First-principles data

At the r²SCAN level, AlCdSbTe [Pca21] shows a cell volume (Z = 4) of 512.0 Å³.

According to SevenNet-l3i5+D3(BJ) (machine-learned potential), BaPbO2 [Pmc21] has a cell volume (8 atoms) of 161.5 Å³.

According to r²SCAN, Ta4Si3 [I4/mmm] has a cell volume (14 atoms) of 223.0 Å³ and a volume per atom of 15.93 Å³.

At the r2SCAN+rVV10 level, dicesium disulfide [Immm] shows a cell volume (8 atoms) of 331.8 Å³.

At the r2SCAN+U level, FeAg2SrF8 [P2/m] shows a cell volume of 171.5 Å³ and a number of formula units Z of 1.

At the HSE level, Hg2Cd5Se7 [R3m] shows a cell volume (hexagonal axes) of 1224 Å³ and a number of atoms in the cell of 42.

At the r2SCAN+rVV10 level, BeCu2GeTe4 [I-4] shows a cell volume of 404.6 Å³, a number of formula units Z of 2 and a volume per atom of 25.29 Å³.

At the HISS level, GeSi5C2 [Pmm2] shows a cell volume of 117.0 Å³ and a number of formula units Z of 1.

At the r2SCAN+rVV10 level, niobium arsenide [I41md] shows a cell volume (8 atoms) of 139.6 Å³.

According to GGA-PBE, calcite-type aluminum orthoborate [R-3c] has a cell volume (hexagonal axes) of 244.8 Å³ and a number of atoms in the cell of 30.

According to MACE-MPA-0+D3(BJ) (machine-learned potential), GeSi6C7 [I-4m2] has a cell volume (28 atoms) of 295.9 Å³ and a volume per atom of 10.57 Å³.

According to MACE-MPA-0 (machine-learned potential), CuNaRbP [P21/m] has a cell volume of 215.8 Å³ and a number of atoms in the cell of 8.